compound  symmetry  system  theory  remark  result
Cs3Au3As2  R-3m  -  r2SCAN+rVV10  -  field gradient Vzz (As) -1.47 ×10²¹ V/m²; field gradient's asymmetry (As) 0.00; quadrupole coupling size (As) 11.0 MHz; highest NQR line (As) 5.52 MHz
CaAg2Ga2  I4/mmm  -  r2SCAN meta-GGA  -  reflectance (450 nm) 58 %; reflectance (550 nm) 68 %; reflectance (633 nm) 69 %; reflectance (650 nm) 68 %
Mg2Ir5InB2  P4/mbm  -  r2SCAN meta-GGA  -  mean interband ε2 from 800 to 2500 nm 23
K2SrUSe4  P2/m  -  r2SCAN+rVV10  -  hole mass (along b) 0.78 m_e; hole mass (at 5° from a) 10 m_e; hole mass (at 5° from the normal to the ab plane) 48 m_e
non-crystalline Al2O3–SiO2–Y2O3 (39.6 mol% Al2O3, 50.7 mol% SiO2, 9.7 mol% Y2O3)  -  -  r2SCAN+rVV10  a learned potential made the glass  mean Born charge (Al) 2.74 e; mean Born charge (O) -1.79 e; mean Born charge (Si) 3.16 e; mean Born charge (Y) 3.57 e
Lu2Fe3Al  R-3m  -  r2SCAN meta-GGA  -  bulk modulus 96 GPa
AuGeS  Pmn21  -  r2SCAN meta-GGA  -  bulk modulus 88 GPa
non-crystalline Si0.74Al0.26O1.65N0.14  -  -  r2SCAN meta-GGA  a learned potential made the glass  static dielectric constant 4.776
Pu3Br7Cl  P3m1  -  r2SCAN+rVV10  -  sizes of spin moments (with spin-orbit coupling, Pu) 4.86 μB; net spin moment (with spin-orbit coupling) 15.57 μB per formula unit
Al2Te5  C2/m  -  r2SCAN+rVV10  -  nearest neighbours (Al–Te) 2.57 Å; nearest neighbours (Te–Te) 3.02 Å
Zn3As2O6  P21/c  at 600 K  r2SCAN meta-GGA  -  frequency below which heat is carried in 100 nm grains (50%) 38 cm-1; frequency below which heat is carried in 100 nm grains (90%) 134 cm-1
SrAu4Ge2  C2/m  -  r2SCAN meta-GGA  -  quadrupole coupling size (Ge) 30.2 MHz; highest NQR line (Ge) 5.00 MHz
Fe5O7  Cm  -  r2SCAN+U  has imaginary modes; without LO-TO splitting  top optical phonon 661 cm⁻¹
CdGa4P4S  R3m  evaluated at temperature T = 600 K  r2SCAN meta-GGA  -  cubic forces at classical thermal displacements percent of harmonic 22; four phonon percent of heat carrying phonons scattering 26; tunnelling percent of conductivity 1
Na4OI2  I4/mmm  p-type transport  r2SCAN + SOC  The holes are so heavy that they may hop rather than move in bands, which the calculation assumes  Seebeck coefficient at 600 K (doping 1e+18 per cm³) 837 μV/K; Seebeck coefficient at 600 K (doping 1e+19 per cm³) 639 μV/K; Seebeck coefficient at 600 K (doping 1e+20 per cm³) 441 μV/K; Seebeck coefficient at 600 K (doping 1e+21 per cm³) 248 μV/K
NiAs-type CrSe  P63/mmc  -  r2SCAN meta-GGA  -  magnetisation 1.21 T; spin polarisation at Fermi level 100 %
Ca2PdSn3  Cm  -  r2SCAN+SOC  -  energy of formation -0.65 eV per atom
YPt2In7  I4/mmm  -  r2SCAN meta-GGA  -  energy of formation -0.53 eV per atom
Ca3InAs3  Pnma  -  r2SCAN+rVV10  -  elastic constant (C11) 83.4 GPa; elastic constant (C12) 31.3 GPa; elastic constant (C13) 32.3 GPa; elastic constant (C22) 111 GPa; elastic constant (C23) 31.7 GPa; elastic constant (C33) 70.3 GPa
Ba3Pt3Zn8  Immm  -  r2SCAN meta-GGA  -  volume 22.6 Å³ per atom
Fm-3m Co(111) on P-4m2 HgCdTe2(100) [zincblende (110)]  -  -  r2SCAN+rVV10  this method failed a lab check: work of separation  work of separation 1.57 J/m²
CoIr2  Pnma  -  r2SCAN meta-GGA  -  mean Bader basin volume (Co) 9.5 Å³; mean Bader basin volume (Ir) 15.1 Å³
SrSn3Se4  Pm  p-type transport  r2SCAN + SOC  The undoped crystal's own electrons and holes change the coefficient by 10 μV/K or more up to 10¹⁸ per cm³ at 900 K, and the second set's often at heavier doping and lower temperature too. Those values hang on the gap, and on giving electrons and holes the same relaxation time. r2SCAN usually makes a gap too narrow. HSE06 gives these bands a gap of 0.83 eV  highest power factor over relaxation time (with a coefficient of at least 100 microvolt per K, 300 K) 3.6 ×10¹⁰ W/(m K² s); highest power factor over relaxation time (with a coefficient of at least 100 microvolt per K, 600 K) 7.8 ×10¹⁰ W/(m K² s); highest power factor over relaxation time (with a coefficient of at least 100 microvolt per K, 900 K) 26 ×10¹⁰ W/(m K² s)
HfSe5  Cmcm  -  r2SCAN meta-GGA  -  net moment 0.00 μB per atom